orthorhombic lead aluminate [Ama2], (100)-oriented surface / r²SCAN / surface ionization energy 6.42 eV
Ra2TeH2, slab cut parallel to the (101) plane, ca. 8 Å thick, in the ordered crystal's own setting, outermost H sites occupied by Cl / GGA-PBEsol / ionization energy 3.57 eV
tetragonal AlPt2Ti2Sb [I-42d], (101)-oriented surface, outermost layer Pt, subsurface TiSb, from the bulk band edges / HSE / surface ionization energy 4.78 eV
post-perovskite magnesium metagermanate, (001)-oriented surface, outermost layer O, subsurface Ge, from the bulk band edges / HSE / surface ionization energy 9.16 eV
orthorhombic VCuRb2S4 [Fddd], (010)-oriented surface, t_film = 16.6 Å / GGA-PBEsol / surface ionization energy 4.36 eV
monoclinic Mg2O5S [C2/m], (100)-oriented surface / r²SCAN / surface ionization energy 6.60 eV
monoclinic Ga2Si2O7 [C2/m], (110)-oriented surface / r²SCAN / surface ionization energy 8.25 eV
cubic barium aluminum tantalate [Fm-3m], (110)-oriented surface / r²SCAN / surface ionization energy 6.01 eV
monoclinic MnCe2Se4 [P2_1], (102)-oriented surface / r²SCAN / surface ionization energy 4.38 eV
tetragonal Mn2La2O3Se2 [I4/mmm], (103)-oriented surface, outermost layer Se, subsurface O, from the bulk band edges / r²SCAN / surface ionization energy 4.07 eV
triclinic terbium disilicate [P-1], (01-1)-oriented surface, outermost layer O, subsurface TbO2, from the bulk band edges / r²SCAN (remark: 4f levels left out) / surface ionization energy 6.76 eV
tetragonal Mg2CuO3 [P4/nmm], (001)-oriented surface / r2SCAN+U+rVV10 / surface ionization energy 5.77 eV